Simulation summary

With DFT (r2SCAN), we obtain for Ca3InN3 (Cmcm, orthorhombic) (absolute temperature 300 K) a κL of 5.3 W/m-K, a κ_lat without phonon-isotope scattering of 5.4 W/m-K, a lattice thermal conductivity at a grain size of 100 nm of 3.3 W/m-K, a thermal diffusivity due to phonons of 2.6 mm²/s, an isochoric heat capacity per unit volume of 2.05 MJ/(m³ K) and a heat-capacity-weighted anharmonic linewidth-to-frequency ratio in percent of 2.1.
Calculations on lithium tetraborate (Li2B4O7) (I4_1cd, tetragonal) (absolute temperature 600 K) with DFT (r2SCAN) yield a κL of 2.2 W/m-K, a κ_lat without phonon-isotope scattering of 2.2 W/m-K, a lattice thermal conductivity at a grain size of 100 nm of 2.0 W/m-K, a thermal diffusivity due to phonons of 0.59 mm²/s, an isochoric heat capacity per unit volume of 3.68 MJ/(m³ K) and a heat-capacity-weighted anharmonic linewidth-to-frequency ratio in percent of 7.5.
Calculations on Al4VO7 (Cmcm, orthorhombic) (absolute temperature 600 K) with r²SCAN+U yield a lattice thermal conductivity (κl) along [100] of 7.0 W/m-K, a κL along b of 7.2 W/m-K and a lattice thermal conductivity along the c axis of 9.9 W/m-K.
Calculations on α-rhombohedral boron (absolute temperature 600 K) with DFT (r2SCAN) yield a lattice thermal conductivity (κl) along [100] of 32 W/m-K, a κL along b of 32 W/m-K and a lattice thermal conductivity along the c axis of 64 W/m-K.
With DFT (r2SCAN), we obtain for BaSi4O9 (P321, trigonal) (absolute temperature 600 K) a lattice thermal conductivity (κl) along [100] of 2.3 W/m-K, a κL along b of 2.3 W/m-K and a lattice thermal conductivity along the c axis of 6.4 W/m-K.
Calculations on Cr2MoSiO6 (P1) (at 600 K) with r²SCAN+U yield a κL of 5.2 W/m-K, a κ_lat without phonon-isotope scattering of 5.2 W/m-K, a lattice thermal conductivity at a grain size of 100 nm of 3.9 W/m-K, a thermal diffusivity due to phonons of 1.4 mm²/s, an isochoric heat capacity per unit volume of 3.77 MJ/(m³ K) and a heat-capacity-weighted anharmonic linewidth-to-frequency ratio in percent of 3.3.
Calculations on Ag2MnSnTe4 (I-42m, tetragonal) (absolute temperature 300 K) with r²SCAN+rVV10 yield a κL of 1.0 W/m-K, a κ_lat without phonon-isotope scattering of 1.0 W/m-K, a lattice thermal conductivity at a grain size of 100 nm of 0.72 W/m-K, a thermal diffusivity due to phonons of 0.81 mm²/s, an isochoric heat capacity per unit volume of 1.25 MJ/(m³ K) and a heat-capacity-weighted anharmonic linewidth-to-frequency ratio in percent of 5.0.
Calculations on olivine-type Mg2SiSe4 (absolute temperature 300 K) with DFT (r2SCAN) yield a lattice thermal conductivity (κl) along [100] of 2.0 W/m-K, a κL along b of 2.5 W/m-K and a lattice thermal conductivity along the c axis of 4.0 W/m-K.
With DFT (r2SCAN), we obtain for Zn2SnGeAs4 (I-4, tetragonal) (absolute temperature 300 K) a lattice thermal conductivity (κl) along [100] of 16 W/m-K, a κL along b of 16 W/m-K and a lattice thermal conductivity along the c axis of 16 W/m-K.
With r²SCAN+rVV10, we obtain for InGa2As3 (Cc, monoclinic) (absolute temperature 600 K) a κL of 7.6 W/m-K, a κ_lat without phonon-isotope scattering of 7.6 W/m-K, a lattice thermal conductivity at a grain size of 100 nm of 3.9 W/m-K, a thermal diffusivity due to phonons of 4.5 mm²/s, an isochoric heat capacity per unit volume of 1.68 MJ/(m³ K) and a heat-capacity-weighted anharmonic linewidth-to-frequency ratio in percent of 1.7.
Calculations on Li5TcO6 (C2/m) (at 300 K) with DFT (r2SCAN) yield a κL of 4.3 W/m-K, a κ_lat without phonon-isotope scattering of 4.3 W/m-K, a lattice thermal conductivity at a grain size of 100 nm of 3.5 W/m-K, a thermal diffusivity due to phonons of 1.2 mm²/s, an isochoric heat capacity per unit volume of 3.63 MJ/(m³ K) and a heat-capacity-weighted anharmonic linewidth-to-frequency ratio in percent of 4.9.
With DFT (r2SCAN), we obtain for CeAgGe (P6_3mc, hexagonal) (absolute temperature 300 K) a lattice thermal conductivity (κl) along [100] of 3.0 W/m-K, a κL along b of 3.0 W/m-K and a lattice thermal conductivity along the c axis of 2.8 W/m-K.
Measurements on Ga2Te3 (sphalerite, F-43m) find a thermal conductivity of 1.4 W/(m K) (approximate). Measurements on Ga2Te3 (α, F-43m) find a thermal conductivity of 0.47 W/(m K) (300 K). With r²SCAN+rVV10, we obtain for gallium(III) telluride (Ga2Te3) (Imm2, orthorhombic) (absolute temperature 300 K) a lattice thermal conductivity (κl) along [100] of 6.5 W/m-K, a κL along b of 2.9 W/m-K and a lattice thermal conductivity along the c axis of 2.6 W/m-K.
With r²SCAN+U, we obtain for hexagonal lithium manganese borate (absolute temperature 600 K) a κL of 4.4 W/m-K, a κ_lat without phonon-isotope scattering of 4.5 W/m-K, a lattice thermal conductivity at a grain size of 100 nm of 3.7 W/m-K, a thermal diffusivity due to phonons of 1.2 mm²/s, an isochoric heat capacity per unit volume of 3.56 MJ/(m³ K) and a heat-capacity-weighted anharmonic linewidth-to-frequency ratio in percent of 5.5.
With DFT (r2SCAN), we obtain for ZnGa2Se2S2 (C2, monoclinic) (absolute temperature 300 K) a κL of 11 W/m-K, a κ_lat without phonon-isotope scattering of 11 W/m-K, a lattice thermal conductivity at a grain size of 100 nm of 4.8 W/m-K, a thermal diffusivity due to phonons of 6.3 mm²/s, an isochoric heat capacity per unit volume of 1.68 MJ/(m³ K) and a heat-capacity-weighted anharmonic linewidth-to-frequency ratio in percent of 1.0.
With r²SCAN+rVV10, we obtain for aluminum selenide (Al2Se3) (Imm2, orthorhombic) (absolute temperature 300 K) a κL of 10 W/m-K, a κ_lat without phonon-isotope scattering of 11 W/m-K, a lattice thermal conductivity at a grain size of 100 nm of 6.3 W/m-K, a thermal diffusivity due to phonons of 6.8 mm²/s, an isochoric heat capacity per unit volume of 1.50 MJ/(m³ K) and a heat-capacity-weighted anharmonic linewidth-to-frequency ratio in percent of 0.84.